Simulation summary

We ran PBEsol on Hf at the Ti position in NiTiSi2 (Pmmm) (1/8 substitution) and found that its ΔE_sub is 0.42 eV.
When Co substituting for Ru in marcasite-type RuAs2 (Pnnm) (1 in 8) is calculated with PBE (remark: doubtful: it includes the strain energy of another functional's geometry), the ΔE_sub is 0.57 eV.
We ran PBE on P at the S position (site 2 of 3) in ordered HfS1.75Se0.25 (P3m1) (1/21 substitution) (remark: doubtful: it includes the strain energy of another functional's geometry) and found that its ΔE_sub is 2.68 eV.
We ran r2SCAN on Lu substituting for Sc in ScNi2 (Fd-3m) (1 in 8) (remark: doubtful: it includes the strain energy of another functional's geometry) and found that its ΔE_sub is 0.11 eV.
When In at the Hg position in Al2HgS4 (I4_1/amd) (1/4 substitution) is calculated with PBE (remark: doubtful), the ΔE_sub is 0.05 eV.
When In at the Ga position in ordered Al0.75Ga0.25As (P-43m) (1/4 substitution) is calculated with PBE+D3(BJ) (remark: doubtful: it includes the strain energy of another functional's geometry), the ΔE_sub is 0.28 eV.
We ran PET-OMat-S (machine-learned potential) on Cd at the Ag position (next to 2 Br and 4 Cl) in ordered AgCl0.5Br0.5 (Imma) (1/16 substitution) and found that its ΔE_sub is -0.49 eV.
When Ca at the Na position in NaHF2 (I4/mcm) (1/8 substitution) is calculated with PBE (remark: doubtful: it includes the strain energy of another functional's geometry), the ΔE_sub is 0.67 eV.